Q: What does hybrid DFT (HSE06) give for MgBeF4 (I41/a)?
A: The magnetic moment is 0.00 μB per formula unit.

Q: What does r²SCAN+rVV10 give for SnSe₃ (#139)?
A: The magnetic moment per formula unit is 0.00 μB.

Q: What does DFT (r2SCAN) give for BeAlB (#187)?
A: The net moment per formula unit is 0.00 μB.

Q: What does DFT (r2SCAN) give for MnCo₂ (#164)?
A: The net magnetic moment is 7.22 μB per formula unit.

Task: estimate the DFT (r2SCAN) result for Ba₅In₂ (#72).
Answer: net magnetic moment 0.02 μB/formula unit

Q: What does optB86b-vdW give for SnO (#63)?
A: The total magnetic moment is 0.00 μB per formula unit.

Q: What does hybrid DFT (HSE06) give for K₄Mg₃ZnP₄ (#111)?
A: The magnetic moment per formula unit is 0.00 μB.

Task: estimate the r²SCAN+U result for NaPuO₂(CO₃) (#194).
Answer: total magnetic moment 0.00 μB/formula unit